Computed values

We ran PBEsol on Ga5PN3Sb [R3m] and found that its unit-cell volume (hexagonal axes, 30 atoms) is 473.5 Å³.
When TaNb2N3 [P4/mmm] is calculated with PBEsol, the unit-cell volume (Z = 1) is 75.06 Å³.
We ran r²SCAN+U on CuAlSiO4 [R3] and found that its unit-cell volume (hexagonal axes, Z = 18) is 1512 Å³.
When ErNi6Pt24Pb [P4/mmm] is calculated with r2SCAN, the unit-cell volume (Z = 1) is 482.9 Å³ and the volume per atom is 15.09 Å³.
When Ti2Cr4Si3C3 [C2/c] is calculated with r2SCAN, the unit-cell volume is 536.6 Å³ and the number of atoms in the cell is 48.
We ran HSE06 on BAl2Sb2As [P3m1] and found that its unit-cell volume is 287.4 Å³ and its number of atoms in the cell is 12.
We ran r2SCAN on La2OS2 [Ibam] and found that its unit-cell volume (Z = 4) is 452.0 Å³.
When Mg3P2 [C2/m] is calculated with r2SCAN, the unit-cell volume is 596.1 Å³ and the number of atoms in the cell is 30.
When BaBi2O4 [C2/m] is calculated with HSE06, the unit-cell volume is 633.6 Å³ and the number of formula units Z is 4.
We ran r²SCAN+rVV10 on Cs6Au2HCl3 [C2/m] and found that its unit-cell volume (Z = 2) is 994.1 Å³ and its volume per atom is 41.42 Å³.
We ran PBE on tetragonal LaC2 [I4/mmm] and found that its unit-cell volume is 102.7 Å³ and its number of atoms in the cell is 6.
We ran PET-OMat-S (machine-learned potential) on SiO2 [C2/c] and found that its unit-cell volume (24 atoms) is 370.5 Å³.
When Ca3P2S8 [P-3m1] is calculated with r2SCAN, the unit-cell volume (Z = 1) is 290.3 Å³.
We ran r2SCAN on Ti2PdNi3Al2 [P-4m2] and found that its unit-cell volume is 105.2 Å³ and its number of formula units Z is 1.
We ran PBEsol on spinel CoRh2O4 and found that its unit-cell volume (56 atoms) is 600.9 Å³.
We ran r²SCAN+rVV10 on CdZnSn2N4 [Pc] and found that its unit-cell volume is 230.1 Å³ and its number of formula units Z is 2.
When AgCuSb2Se4 [P21/m] is calculated with r²SCAN+D4, the unit-cell volume (Z = 2) is 401.8 Å³ and the volume per atom is 25.11 Å³.
When CoO [P42/mmc] is calculated with LDA, the unit-cell volume is 35.74 Å³ and the number of formula units Z is 2.
When BeCd3Se2Te2 [P3m1] is calculated with AM05, the unit-cell volume (Z = 1) is 230.3 Å³.
When Na2CaP4O12 [P4/nbm] is calculated with PBE0, the unit-cell volume is 467.0 Å³ and the number of atoms in the cell is 38.
When Pb2FeI6 [Fm-3m] is calculated with PET-MAD-S 1.6 (machine-learned potential), the unit-cell volume is 1223 Å³ and the number of atoms in the cell is 36.
When NiTe [R3m] is calculated with r2SCAN, the unit-cell volume (hexagonal axes, 18 atoms) is 344.4 Å³ and the volume per atom is 19.13 Å³.
We ran PBEsol on LaYCoNiSe6 [R3] and found that its unit-cell volume (hexagonal axes) is 594.5 Å³, its number of atoms in the cell is 30 and its volume per atom is 19.82 Å³.
When NaPt2Se3 [R-3m] is calculated with PET-OMAD-S (machine-learned potential), the unit-cell volume (hexagonal axes) is 804.6 Å³ and the number of formula units Z is 6.
When cubic perovskite CsSnF3 is calculated with PBEsol, the unit-cell volume (Z = 1) is 104.9 Å³.
We ran r2SCAN on Sc2Ni3Rh [R-3m] and found that its unit-cell volume (hexagonal axes) is 253.6 Å³, its number of atoms in the cell is 18 and its volume per atom is 14.09 Å³.
We ran BLYP on RbBaP [F-43m] and found that its unit-cell volume (Z = 4) is 506.8 Å³ and its volume per atom is 42.24 Å³.
When KGdSiS4 [P21] is calculated with r2SCAN, the unit-cell volume is 351.7 Å³ and the number of formula units Z is 2.
When LaB3C3 [Pmma] is calculated with r2SCAN, the unit-cell volume is 165.5 Å³ and the number of atoms in the cell is 14.
We ran PBEsol on MgAg2SnTe4 [I-4] and found that its unit-cell volume is 522.0 Å³, its number of formula units Z is 2 and its volume per atom is 32.63 Å³.
We ran r²SCAN+rVV10 on MnTc2O8 [C2/m] and found that its unit-cell volume (22 atoms) is 310.4 Å³.
When Sr2GaSiAs [P21/m] is calculated with PET-OMat-S (machine-learned potential), the unit-cell volume (10 atoms) is 296.3 Å³.